scandium cobalt antimonide Sc6CoSb2 (P-62m) / r²SCAN / wavelength of the reflectance dip 460 nm / reflectivity at the dip 39 %
BrNb24Te7 (Cmmm), far pair / AM05 / average DOS within approximately ±0.4 eV of the Fermi level 0.565 states/eV per atom
BaCuInS3 (Cmcm) / r²SCAN / hole eff. mass (a direction) 0.85 m0 / effective hole mass along the crystallographic c axis 3.6 m0 / mh* along b 26 m0
LiSSc4Se5 (C2/m) / r²SCAN / bulk modulus K 63 GPa
intermetallic GdAl (Cmcm) / r²SCAN / mean atomic volume 23.9 Å³/atom
Bi2Ca2O2Se3 (C2/m) / r²SCAN / n(Bi 6s) per atom summed over filled states 1.8 / mean energy of the filled bismuth 6s states measured from the valence band edge -10.23 eV / n(Bi 6p) per atom summed over filled states 1.8 / mean energy of the filled bismuth 6p states measured from the valence band edge -4.07 eV / n(O 2p) per atom summed over filled states 5.2 / mean energy of the filled oxygen 2p states measured from the valence band edge -3.53 eV
magnesium cadmium tin arsenide MgCdSn2As4 (I-4), antisite Mg on the Sn sublattice (Mg_Sn), site 2b at 0 0 0.5, in the growth that favours it most / r2SCAN+rVV10 with HSE06 band edges (remark: further charges may be stable) / formation energy at the VBM for charge state 0 2.04 eV / formation energy at the VBM for charge state -1 2.09 eV / formation energy at the VBM for charge state -2 2.39 eV
intermetallic FeNi2Pd5 (Pbam) / r²SCAN / net spin moment 0.84 μB per atom
intermetallic Ca3Pd4Bi2 (C2/m) / r²SCAN / absorption cross section per unit volume of a small sphere in water from 400 to 700 nm 21 μm²/μm³ / absorption cross section per unit volume of a small sphere in water from 700 to 1350 nm 5.2 μm²/μm³
palladium germanide PdGe4 (Ccce) / r²SCAN / free-carrier plasma frequency 4.23 eV / vF,rms 6.62 ×10⁵ m/s / figure of merit ρ0λ 19.7 ×10⁻¹⁶ Ω m² / minimum unscreened plasma frequency 3.57 eV / ωp,max 4.99 eV / product of resistivity and electron mean free path along the most favourable axis 15.3 ×10⁻¹⁶ Ω m²
AsSbU (P4/nmm) / r²SCAN / ε2^inter(0.5 eV) 52 / ε2^inter(0.75 eV) 48 / ε2^inter(1 eV) 32 / ε2^inter(1.25 eV) 28 / ε2^inter(1.5 eV) 23 / ε2^inter(2 eV) 19
Hf3S5Te (P31m) / PET-MAD-S 1.6+D3(BJ) (machine-learned potential) / mean atomic volume 24.0 Å³/atom
magnesium mercury selenide Mg3Hg2Se5 (I-4m2) / HSE / computed direct gap Eg^dir 1.45 eV / computed band gap with SOC 1.34 eV / computed direct band gap with SOC 1.34 eV
cobalt palladium titanium oxide CoPdTiO6 (P2/c) / r2SCAN+U / mass density 5.54 g/cc
intermetallic SrCaRhGa (R3m) / r2SCAN+rVV10 / orbital-resolved DOS at EF for Sr 4d (eV⁻¹ per Sr atom) 0.58 / orbital-resolved DOS at EF for Ca 3d (eV⁻¹ per Ca atom) 0.38 / orbital-resolved DOS at EF for Rh 4d (eV⁻¹ per Rh atom) 0.44 / orbital-resolved DOS at EF for Ga 4s (eV⁻¹ per Ga atom) 0.070 / orbital-resolved DOS at EF for Ga 4p (eV⁻¹ per Ga atom) 0.65
H4Na2O6Po (C2/c) / HSE / computed direct gap Eg^dir 3.17 eV / computed band gap with SOC 3.21 eV / computed direct band gap with SOC 3.21 eV
Ca2O2SbSe2 (C2/m) / r²SCAN / Sb quadrupolar coupling magnitude 86.2 MHz / highest NQR transition frequency for Sb 23.7 MHz / electric field gradient Vzz at O 6.43 ×10²¹ V/m² / oxygen electric field gradient (EFG) asymmetry parameter 0.05 / O quadrupolar coupling magnitude 3.98 MHz / highest NQR transition frequency for O 1.19 MHz
CdZn2TeSe2 (Cc) / r2SCAN+rVV10 / E_compound − E_competing phases 33 meV atom⁻¹
cobalt chromium telluride CoCr2Te4 (C2/m) / r²SCAN / shortest Co–Te distance 2.70 angstrom / shortest Cr–Te distance 2.71 angstrom
Cs3PSe4 (Pnma) / r2SCAN+rVV10 / formation enthalpy -1.10 eV atom⁻¹
barium lanthanum aluminum sulfide Ba2LaAlS5 (Cmc21) / r2SCAN and r2SCAN+rVV10 (remark: signs depend on the cell's orientation) / lattice contribution to the linear electro-optic coefficient r23 -1.12 pm/V / lattice contribution to the linear electro-optic coefficient r42 -0.85 pm/V / lattice contribution to the linear electro-optic coefficient r33 -0.33 pm/V / lattice contribution to the linear electro-optic coefficient r13 0.12 pm/V / lattice contribution to the linear electro-optic coefficient r51 0.05 pm/V
amorphous Ti0.8Zr0.2O1.22N0.52 on top of 4H-SiC / r2SCAN with hybrid band edges (remark: a learned potential made the glass; this method failed a lab check: barrier for electrons) / electron barrier height -0.726 eV
Ag2ScInO4 (P-3m1), In vacancy / r2SCAN with HSE06 band edges (remark: further charges may be stable) / (2-/3-) thermodynamic transition level above the valence band edge 1.30 eV / (2-/3-) thermodynamic transition level below the conduction band edge 0.88 eV
barium iridium phosphide BaIrP (P213) / r²SCAN / superconducting transition temperature for μ* = 0.10 0.00 K / superconducting transition temperature for μ* = 0.16 0.00 K